Q: What does r2SCAN meta-GGA give for Y3CuAl3Sn2 intermetallic [P-62m]?
A: The unit cell volume is 196.5 Å³ and the number of atoms in the cell is 9.

Task: estimate the rVV10 result for Sc2SnO2 [I4/mmm].
Answer: unit cell volume (10 atoms) 175.0 Å³

Task: estimate the r2SCAN+rVV10 result for yttrium thallium oxide (Y2Tl3O2) [P4/mmm].
Answer: unit cell volume (14 atoms) 310.2 Å³ and volume per atom 22.16 Å³

Task: estimate the DFT (PBEsol) result for beryllium aluminum sulfide (Be2Al2S5) [C2].
Answer: unit cell volume 321.3 Å³, number of atoms in the cell 18 and volume per atom 17.85 Å³

Q: What does DFT (PBEsol) give for nickel disilicide [Fm-3m]?
A: The unit cell volume is 156.4 Å³ and the number of formula units Z is 4.

Q: What does HSE06 hybrid DFT give for barite-type TlO4Cl?
A: The unit cell volume is 433.2 Å³ and the number of formula units Z is 4.

Q: What does SevenNet-0 (machine-learned potential) give for Rb2CaZn2Se2S2 [Cm]?
A: The unit cell volume is 496.0 Å³ and the number of formula units Z is 2.

Q: What does PET-OMat-S (machine-learned potential) give for Rb2MnI5Br [I4mm]?
A: The unit cell volume (18 atoms) is 735.9 Å³ and the volume per atom is 40.88 Å³.

Task: estimate the r2SCAN meta-GGA result for potassium metaantimonate [Fd-3m].
Answer: unit cell volume 1154 Å³ and number of formula units Z 16

Q: What does revTPSS give for B1 cesium hydride?
A: The unit cell volume is 259.5 Å³ and the number of atoms in the cell is 8.

Task: estimate the DFT (PBEsol) result for Al4PAsSb2 [P3m1].
Answer: unit cell volume (8 atoms) 202.6 Å³

Q: What does DFT (PBEsol) give for Al2SSeTe [Cm]?
A: The unit cell volume is 258.9 Å³ and the number of formula units Z is 2.

Task: estimate the r2SCAN meta-GGA result for B2 ruthenium monosilicide.
Answer: unit cell volume (Z = 1) 24.78 Å³

Q: What does r2SCAN meta-GGA give for Gd3Pd2 intermetallic [P4/mbm]?
A: The unit cell volume is 245.9 Å³, the number of formula units Z is 2 and the volume per atom is 24.59 Å³.

Task: estimate the DFT (PBE) result for indium gallium aluminum antimonide (InGa3AlSb5) [R3m].
Answer: unit cell volume (hexagonal axes) 940.6 Å³ and number of atoms in the cell 30

Q: What does r2SCAN+rVV10 give for Mo3TaSe4Te4 [Pm]?
A: The unit cell volume (Z = 1) is 285.8 Å³.

Task: estimate the PET-OMAD-S (machine-learned potential) result for B8P2As2Bi3Sb [Pm].
Answer: unit cell volume 254.2 Å³ and number of formula units Z 1

Q: What does DFT-LDA give for Y6AsPSb4 [Cmmm]?
A: The unit cell volume (Z = 2) is 621.5 Å³.

Q: What does DFT (PBE) give for AlB2P2Sb [P3m1]?
A: The unit cell volume is 102.1 Å³ and the number of formula units Z is 1.

Q: What does DFT (PBEsol) give for lanthanum gallium telluride (La2GaTe) [P4/mmm]?
A: The unit cell volume (4 atoms) is 125.1 Å³.

Q: What does DFT (PBEsol) give for Cu8TiPt2 intermetallic [Cm]?
A: The unit cell volume (22 atoms) is 274.7 Å³ and the volume per atom is 12.49 Å³.

Q: What does BEEF-vdW give for tin carbide (Sn3C) [R-3m]?
A: The unit cell volume (hexagonal axes) is 266.7 Å³ and the number of formula units Z is 3.

Task: estimate the PBE0 result for Sr2PbO4-type cadmium stannate.
Answer: unit cell volume 177.1 Å³ and number of formula units Z 2

Q: What does r2SCAN meta-GGA give for Co8Fe4Si3Ge [P4/mmm]?
A: The unit cell volume is 178.1 Å³ and the number of formula units Z is 1.